Simulation summary

* TlGdS₂ (space group P6₃/mmc, No. 194): r2SCAN+rVV10 volume per atom 26 Å^3/atom
* AcPtAl3 (space group I4mm): Ziman's formula (on r2SCAN's electron-phonon coupling, with PBEsol's spin-orbit correction) phonon-limited TCR at 300 K (r2SCAN, including any SOC correction) 0.367 % per K
* HfAsP (space group P4/nmm): DFT-r2SCAN (remark: metallic, and in good metals electrons carry most of the heat) κ_e at 300 K (Wiedemann–Franz, PBEsol) 21 W m-1 K-1, bulk modulus divided by modulus of rigidity 2.29, longitudinal wave speed c_L 4.75 km/s, transverse acoustic velocity 2.49 km/s, average speed of sound 2.79 km/s, characteristic Debye temperature Θ 320 K, minimum lattice thermal conductivity 0.81 W m-1 K-1
* L10 FeNi (space group P4/mmm): DFT-r2SCAN density 8.50 g cm⁻³, energy relative to the most stable decomposition products -9 meV/atom, electronic density of states at the Fermi level N(E_F) 0.61 per eV per atom [measured: FeNi (tetrataenite, P4/mmm): density = 8.28 g/cm³]
* C₁₃H₁₀N₄ (space group Cc, No. 9): r2SCAN+rVV10 mean Bader basin volume V_Bader of C 10.0 Å3, mean Bader basin volume V_Bader of H 6.4 Å3, mean Bader basin volume V_Bader of N 17.9 Å3
* Gd₃GaO₆ (space group Cmc2₁, No. 36): r2SCAN shifted to the HSE06 gap n(0) 1.96, electronic contribution to the dielectric constant 3.83, refractive index at 589 nm 1.99, double refraction at long wavelengths 0.027, birefringence at a wavelength of 589 nm 0.029, Abbe number (ν_d) 44
* Mg₃VIr₄ (space group P4/mmm, No. 123): r2SCAN+SOC V orbital moment for magnetization along the c axis 0.050 μB, orbital moment of V for a-axis magnetisation 0.041 μB
* Ga₃Al₃P₄As₂ (space group Cm, No. 8), Vac_Al[0] (next to 3 As and 1 P), 36 atoms per supercell, pure elements as reference: DFT-PBEsol defect formation energy 3.9 eV
* double perovskite Ba₂LuIrO₆, (110) face, 2 O termination above Ba₂LuIrO₂: DFT-r2SCAN E_vac − E_F 4.1 eV
* C₂₃H₁₄N₂ (space group P2₁, No. 4): r2SCAN+rVV10 electron effective mass 7.80 mₑ
* wurtzite SiGe: DFT-r2SCAN softest optical mode frequency at q = 0 (negative if unstable) 79.15 cm⁻¹
* CaLaPtZn (space group Amm2, No. 38): PBEsol+SOC electron-phonon coupling strength 0.57, relative contribution of the three lowest phonon branches to λ 56 %, SC transition temperature (Tc) 1.1 K, superconducting critical temperature T_c (anisotropic calculation) 1.8 K, McMillan T_c 1.3 K, Allen-Dynes superconducting critical temperature 1.3 K
* PtS₂ (space group R-3m, No. 166), P_S: DFT-HSE06 (+1/0) charge transition level above the VBM 0.18 eV, (+1/0) charge transition level below the CBM 1.58 eV, (0/-1) charge transition level above the VBM 0.82 eV, (0/-1) charge transition level below the CBM 0.94 eV
* CrO(SO₄) (space group Pnma, No. 62): r2SCAN+U EFG V_zz (Cr) -10.2 ×10²¹ V/m², η_Q(Cr) 0.04, Cr NQCC (absolute value) 37.1 MHz, highest nuclear quadrupole resonance frequency of chromium 18.5 MHz, EFG V_zz (S) 1.22 ×10²¹ V/m², η_Q(S) 0.73
* ZrSe2Cl12 (space group Fdd2): r2SCAN+rVV10 density-of-states mass of conduction electrons 15 mₑ, effective conduction band density of states (300 K) 1.5e+21 cm⁻³, energy separation between the two lowest conduction bands 0.00 eV, effective hole mass 7.5 mₑ, density of states effective mass of holes 5.1 mₑ, effective density of states at the valence band edge at 300 K 2.9e+20 cm⁻³
* Zr₂CBi (space group P6₃/mmc, No. 194): DFT-r2SCAN centre of gravity of the occupied Bi 6p states with respect to the Fermi energy -3.41 eV
* CdLa2MnO6 (space group R-3): AM05 magnetic moment 0.3 μB per atom
* SiNF (space group Pmn2₁, No. 31): r2SCAN+rVV10 specific heat capacity at constant volume c_V (T = 298 K) 0.737 J/(g K)
* Ba₂Ag₄Sb₃As (space group P-4m2, No. 115): r2SCAN+rVV10 reflectance trough wavelength 660 nm, reflectivity at the dip 28 %
* Ca4MgAg5 (space group P4/mmm): DFT-r2SCAN (remark: metallic, and in good metals electrons carry most of the heat) bulk modulus divided by modulus of rigidity 2.39, longitudinal wave speed c_L 3.68 km/s, transverse acoustic velocity 1.91 km/s, average speed of sound 2.13 km/s, characteristic Debye temperature Θ 221 K, minimum lattice thermal conductivity 0.51 W m-1 K-1
* Rh2O3(II)-type Fe₂O₃: r2SCAN+U density-of-states mass of conduction electrons 8.1 mₑ, effective conduction band density of states (300 K) 5.8e+20 cm⁻³, energy separation to the next conduction band of the same spin 0.00 eV, effective hole mass 2.0 mₑ, density of states effective mass of holes 3.1 mₑ, effective density of states at the valence band edge at 300 K 1.4e+20 cm⁻³
* AlSnO₃ (space group P-31m, No. 162): MACE-MPA-0+D3(BJ) (machine-learned potential) softest optical mode frequency at q = 0 (negative if unstable) -77.79 cm⁻¹
* CaAgScS₃ (space group P2₁/m, No. 11), Vac_Ag: r2SCAN with HSE06 band edges (remark: further charges may be stable) unpaired-spin count for q = 0 1, unpaired-spin count for q = -1 0.00
* Ca₂TaNbO₇ (space group Cm, No. 8): SevenNet-0 (machine-learned potential) shear sound speed (polycrystalline) 2.525 km/s, Debye temperature from elastic constants 331.4 K